DFT results

Crystal & Symmetry & Theory & Result \\
\hline
lonsdaleite (carbon) & - & r2SCANh & volume of the conventional unit cell (4 atoms) 22.48 Å³ \\
Ba₂WAlO₆ (barium tungsten aluminum oxide) & Fm3̄m, No. 225 & DFT (PBEsol) & unit cell volume (40 atoms) 491.7 Å³ \\
Mg₂Al₂Se₅ (magnesium aluminum selenide) & C2, No. 5 & r2SCAN+rVV10 & cell volume 907.2 Å³; number of atoms in the cell 36; volume per atom 25.20 Å³ \\
Fe₂Co₃Ni₃ intermetallic & Pmmm, No. 47 & SevenNet-0 (machine-learned potential) & volume of the unit cell 87.78 Å³; number of formula units Z 1 \\
PdV47N24 & Cm & r2SCAN meta-GGA & unit cell volume 1496 Å³; number of atoms in the cell 144 \\
Bi₄O₅S & Ccc2, No. 37 & r2SCAN meta-GGA & cell volume V (Z = 16) 2875 Å³; volume per atom 17.97 Å³ \\
BiNi₂GaO₆ (bismuth nickel gallium oxide) & R3, No. 146 & PBE+U & volume of the unit cell (hexagonal axes, 30 atoms) 337.8 Å³; volume per atom 11.26 Å³ \\
Au₂In₂₂Ge₉S₄₄ & P1̄, No. 2 & r2SCANh & cell volume V 1756 Å³; number of atoms in the cell 77 \\
LaYIn₂O₆ (lanthanum yttrium indium oxide) & Pmn2₁, No. 31 & HSE06 hybrid DFT & unit cell volume 268.8 Å³; number of atoms in the cell 20; volume per atom 13.44 Å³ \\
RbAgSnBi₂ intermetallic & Pnma, No. 62 & r2SCAN+rVV10 & volume of the conventional unit cell 660.4 Å³; number of formula units Z 4; volume per atom 33.02 Å³ \\
RbFeF₆ (rubidium iron fluoride) & R3̄, No. 148 & PET-OMat-S (machine-learned potential) & unit cell volume (hexagonal axes) 399.5 Å³; number of formula units Z 3 \\
Y₂ThGeSe₃ & Cc, No. 9 & r2SCAN+rVV10 & unit cell volume (Z = 4) 672.3 Å³; volume per atom 24.01 Å³ \\
LuAl₄C₃N & P3m1, No. 156 & r2SCAN meta-GGA & unit-cell volume 105.4 Å³; number of atoms in the cell 9; volume per atom 11.71 Å³ \\
Hf2RuNiBi2 & I-42d & DFT (PBEsol) & volume of the unit cell 491.2 Å³; number of atoms in the cell 24; volume per atom 20.47 Å³ \\
Nb₄GeAs₃ & C2, No. 5 & r2SCAN meta-GGA & volume of the conventional unit cell 282.7 Å³; number of formula units Z 2; volume per atom 17.67 Å³ \\
LuScNi₂Ga₄ intermetallic & Amm2, No. 38 & r2SCAN meta-GGA & unit cell volume (16 atoms) 252.2 Å³ \\
NaLiS (sodium lithium sulfide) & P4/nmm, No. 129 & PET-OMAD-S (machine-learned potential) & cell volume (6 atoms) 103.5 Å³; volume per atom 17.25 Å³ \\
BiIn₁₇Mo₃O₃₆ (bismuth indium molybdenum oxide) & P1, No. 1 & HSE06 hybrid DFT & cell volume V (57 atoms) 710.2 Å³ \\
RbAg2AsO4 & I-42m & r2SCAN meta-GGA & unit cell volume (Z = 2) 254.7 Å³; volume per atom 15.92 Å³ \\
Zn₂Hg₂STe₃ & P3m1, No. 156 & Stillinger-Weber (force field) & cell volume V 229.3 Å³; number of formula units Z 1 \\
indium vanadate (InVO₄) & Cmcm, No. 63 & DFT-LDA & volume of the unit cell (24 atoms) 313.4 Å³ \\
ZrAlB₄ (zirconium aluminum boride) & Pmmm, No. 47 & DFT-LDA & cell volume (6 atoms) 54.33 Å³; volume per atom 9.056 Å³ \\
RuIrSn₆ intermetallic & P1̄, No. 2 & r2SCAN meta-GGA & unit cell volume 1798 Å³; number of atoms in the cell 80 \\
CuAl2-type CuIn2 & I4/mcm & DFT-LDA & conventional cell volume 223.8 Å³; number of formula units Z 4 \\